Simulation summary

## TaCu2Al (space group Fm-3m, No. 225)
vdW-DF3-opt2 results
lowest zone-center optical phonon frequency (negative if imaginary): 149.9 cm^-1